Sc2AlN (P63/mmc) / r2SCAN meta-GGA (remark: metallic, and in good metals electrons carry most of the heat) / Wiedemann–Franz estimate of κe at T = 300 K 21 W/mK / bulk/shear modulus ratio 1.36 / longitudinal speed of sound 8.16 km/s / transverse sound velocity 4.97 km/s / average sound speed v_avg 5.49 km/s / T_Debye 647 K / κL,min 1.6 W/mK
In3Te4 (No. 166) / r2SCAN+rVV10 (remark: metallic, and in good metals electrons carry most of the heat) / electronic contribution to the thermal conductivity (WF law, PBEsol with SOC, 300 K) 14 W/mK / bulk/shear modulus ratio 2.03 / longitudinal speed of sound 2.93 km/s / transverse sound velocity 1.60 km/s / average sound speed v_avg 1.78 km/s / T_Debye 169 K / κL,min 0.35 W/mK
Ca2Ir3Al9 (No. 63) / r2SCAN meta-GGA (remark: metallic, and in good metals electrons carry most of the heat) / Wiedemann–Franz estimate of κe at T = 300 K 21 W/mK / bulk/shear modulus ratio 1.69 / longitudinal speed of sound 5.83 km/s / transverse sound velocity 3.35 km/s / average sound speed v_avg 3.72 km/s / T_Debye 433 K / κL,min 1.1 W/mK
Ni2TaAl (No. 225) / r2SCAN meta-GGA (remark: metallic, and in good metals electrons carry most of the heat) / Wiedemann–Franz estimate of κe at T = 300 K 12 W/mK / bulk/shear modulus ratio 3.16 / longitudinal speed of sound 5.39 km/s / transverse sound velocity 2.54 km/s / average sound speed v_avg 2.86 km/s / T_Debye 361 K / κL,min 1.0 W/mK [observed: Debye temperature = 299 K (Heusler)]
ScMgCu4 (No. 216) / r2SCAN meta-GGA (remark: metallic, and in good metals electrons carry most of the heat) / Wiedemann–Franz estimate of κe at T = 300 K 55 W/mK / bulk/shear modulus ratio 2.03 / longitudinal speed of sound 5.49 km/s / transverse sound velocity 2.99 km/s / average sound speed v_avg 3.34 km/s / T_Debye 410 K / κL,min 1.1 W/mK
BaCuIn2Sn (No. 107) / r2SCAN meta-GGA (remark: metallic, and in good metals electrons carry most of the heat) / Wiedemann–Franz estimate of κe at T = 300 K 33 W/mK / bulk/shear modulus ratio 1.90 / longitudinal speed of sound 3.50 km/s / transverse sound velocity 1.95 km/s / average sound speed v_avg 2.17 km/s / T_Debye 217 K / κL,min 0.46 W/mK
Sc4GeTe3 (No. 65) / r2SCAN meta-GGA (remark: metallic, and in good metals electrons carry most of the heat) / Wiedemann–Franz estimate of κe at T = 300 K 21 W/mK / bulk/shear modulus ratio 1.62 / longitudinal speed of sound 4.83 km/s / transverse sound velocity 2.81 km/s / average sound speed v_avg 3.12 km/s / T_Debye 320 K / κL,min 0.69 W/mK
BaPtGe3 (No. 107) / r2SCAN meta-GGA (remark: metallic, and in good metals electrons carry most of the heat) / Wiedemann–Franz estimate of κe at T = 300 K 35 W/mK / bulk/shear modulus ratio 1.84 / longitudinal speed of sound 4.14 km/s / transverse sound velocity 2.32 km/s / average sound speed v_avg 2.59 km/s / T_Debye 276 K / κL,min 0.63 W/mK